Simulation summary

Compound & Space group & Functional & Result \\
\hline
lanthanum(III) fluoride & R3̄c, no. 167 & r²SCAN & optical dielectric constant 2.76 \\
barium strontium titanium oxide (BaSr₂Ti₂O₇) & I4/mmm, no. 139 & r²SCAN & optical dielectric constant 5.01; frequency of the lowest-lying optic mode at the zone centre 21 cm^-1; ω_max(Γ) with LO–TO splitting 690 cm^-1; wavenumber of the lowest infrared-active vibration 21 cm^-1 \\
ilmenite potassium metaantimonate & - & r²SCAN & optical dielectric constant 3.02; minimum optical vibrational frequency 132 cm^-1; ω_max(Γ) with LO–TO splitting 671 cm^-1; Pekar factor 1/ε_∞ − 1/ε_0 0.190 \\
actinium gallium oxide (AcGaO₃) & R3̄c, no. 167 & r²SCAN & optical dielectric constant 4.49; frequency of the lowest-lying optic mode at the zone centre 29 cm^-1; ω_max(Γ) with LO–TO splitting 719 cm^-1; mean infrared-active phonon frequency 168 cm^-1 \\